Simulation summary

ZnPtSr [P-6m2] | vdW-DF-C09 | unit cell volume 68.96 Å³ | number of formula units Z 1
SnSe [P63/mmc] | MACE-MPA-0 (machine-learned potential) | unit cell volume (4 atoms) 111.9 Å³ | volume per atom 27.98 Å³
Cr3Si-type PtTi3 | PBEsol | unit cell volume 123.6 Å³ | number of atoms in the cell 8
Li2MnO2 [P-3m1] | PBEsol+U | unit cell volume (5 atoms) 46.73 Å³
RhScS [F-43m] | r2SCAN | unit cell volume (Z = 4) 205.9 Å³
zinc-blende MgTe | PET-OMat-S (machine-learned potential) | unit cell volume 276.3 Å³ | number of formula units Z 4
Ir6RhNi [Fm-3m] | r2SCAN | unit cell volume 442.9 Å³ | number of formula units Z 4
NbPt3 [P21/m] | vdW-DF2 | unit cell volume 278.7 Å³ | number of atoms in the cell 16 | volume per atom 17.42 Å³
Co4SiGe [P-6m2] | PBEsol | unit cell volume 64.25 Å³ | number of formula units Z 1
Ga4PSb3 [Pmm2] | LDA | unit cell volume (8 atoms) 204.5 Å³ | volume per atom 25.56 Å³
Mg3V2O8 [Cmce] | r2SCAN | unit cell volume 572.0 Å³ | number of atoms in the cell 52
FeMn3 [P1] | r2SCAN | unit cell volume (Z = 5) 270.8 Å³
MgRh2PdB [P4/mmm] | SevenNet-l3i5 (machine-learned potential) | unit cell volume 70.48 Å³ | number of atoms in the cell 5 | volume per atom 14.10 Å³
ScTbS2 [R-3m] | r2SCAN | unit cell volume (hexagonal axes) 233.2 Å³ | number of atoms in the cell 12
SnAgSb [F-43m] | HISS | unit cell volume 315.2 Å³ | number of atoms in the cell 12
SbAs3S4Te2 [Cm] | HSE06 | unit cell volume 662.9 Å³ | number of atoms in the cell 20
SnSe2 [Fd-3m] | SCAN | unit cell volume (Z = 16) 1297 Å³
ZrWVN2 [Cc] | PBEsol | unit cell volume (20 atoms) 230.8 Å³
ZnTeO4 [F-43m] | PET-OMAD-S (machine-learned potential) | unit cell volume 650.8 Å³ | number of atoms in the cell 24 | volume per atom 27.12 Å³
GaLiGe2Se6 [Cc] | PBE | unit cell volume (40 atoms) 1182 Å³ | volume per atom 29.54 Å³
ZrHf2GeO8 [P-42m] | r2SCAN | unit cell volume (12 atoms) 127.7 Å³
PdCuZnAl [P4mm] | MACE-MPA-0 (machine-learned potential) | unit cell volume (Z = 1) 55.21 Å³
Ga3Pd5La2 [P-4m2] | r2SCAN | unit cell volume 194.5 Å³ | number of formula units Z 1 | volume per atom 19.45 Å³
LiICl2 [R-3m] | r2SCAN (remark: doubtful: it relaxed to a cell whose proportions differ from the given one's by over 8%) | unit cell volume (hexagonal axes, Z = 3) 413.0 Å³
AlB3As4 [R3m] | PBEsol | unit cell volume (hexagonal axes, 24 atoms) 377.1 Å³ | volume per atom 15.71 Å³
Ni7Au [Fm-3m] | HSE06 (remark: doubtful) | unit cell volume 393.2 Å³ | number of atoms in the cell 32
LuBr2 [Fm-3m] | PBEsol | unit cell volume (Z = 4) 312.8 Å³
SrSbH [P1] | PBEsol | unit cell volume 145.9 Å³ | number of formula units Z 2
SnPdSc [Pnma] | PBE | unit cell volume (Z = 4) 241.4 Å³ | volume per atom 20.12 Å³
ZrCo2Si2 [I4/mmm] | LDA | unit cell volume (Z = 2) 129.0 Å³
V2WSi6 [C222] | r2SCAN | unit cell volume (Z = 2) 230.8 Å³
NbTaP2 [Pmm2] | PBEsol | unit cell volume 123.9 Å³ | number of formula units Z 2